Calculated properties

Task: estimate the DFT-r2SCAN result for Cr2NdGe2N (P4/mmm, tetragonal) (remark: 4f moments left out).
Answer: magnetic moment per formula unit 0.00 μB

Q: What does DFT (LDA) give for Ni5Co (P-62m, hexagonal)?
A: The total spin moment is 4.71 μB/formula unit.

Task: estimate the DFT-r2SCAN result for Ba3TiCr2O9 (P63/mmc).
Answer: magnetic moment 0.00 μB/formula unit

Task: estimate the DFT (LDA) result for Cu2MoBr6 (R-3).
Answer: net moment per formula unit 2.00 μB